Compound & Symmetry & System & Theory & Remark & Result \\
\hline
BaV2O6 & C222 & - & r²SCAN & - & ρ 3.92 g/cm3; formation energy with respect to competing phases -14 meV per atom; crystal binding energy relative to isolated atoms 6.00 eV atom⁻¹ \\
RuSr$_2$N$_2$ & I4/mmm & - & HSE & - & calculated band gap E$_g$ 0.00 eV \\
Zn$_2$Co$_3$Mg & P$\bar{6}$2m & - & r²SCAN & - & maximum local magnetic moment 1.83 Bohr magnetons; saturation magnetization 0.76 T; unsigned degree of spin polarisation at E$_F$ 67 %; energy of the lowest non-ferromagnetic order relative to the ferromagnetic state 21 meV per magnetic atom \\
Cu$_2$MgY$_2$ & P4/mbm & - & r²SCAN & - & rms Fermi velocity 3.52 10⁵ m/s \\
V$_2$SnCaO$_8$ & C2/m & conduction-band electrons & HSE06 + spin-orbit coupling & - & Seebeck coefficient S at T = 600 K and doping concentration 1e+18 cm⁻³ -771 μV/K; Seebeck coefficient S at T = 600 K and doping concentration 1e+19 cm⁻³ -572 μV/K; Seebeck coefficient S at T = 600 K and doping concentration 1e+20 cm⁻³ -374 μV/K; Seebeck coefficient S at T = 600 K and doping concentration 1e+21 cm⁻³ -177 μV/K \\
SnGaLa$_4$O & Cmcm & - & r²SCAN & - & perceptual lightness L* 75; CIE 1976 a* coordinate 2; b* coordinate in CIELAB colour space 0.00; CIE 1976 a,b chroma 2 \\
ScNbO4 & Cmcm & - & r²SCAN & - & bulk modulus B 80 GPa \\
Sr$_2$BaSb$_2$ & P$\bar{3}$m1 & - & GGA-PBEsol & doubtful: two programs disagree under PBEsol & reciprocal of the direction-averaged inverse hole effective mass 0.371 m_0; stiffness matrix element C33 15.12 GPa \\